First-principles data

crystal; space group; system; theory; frequency ω at which the normalized cumulative κL of 100 nm grains reaches 50% [cm⁻¹]; frequency ω at which the normalized cumulative κL of 100 nm grains reaches 90% [cm⁻¹]
briartite (FeCu2GeS4); -; at 300 kelvin; DFT-r2SCAN; 56; 123
CaGeIrO6; P-31c, No. 163; at 300 kelvin; DFT-r2SCAN; 85; 175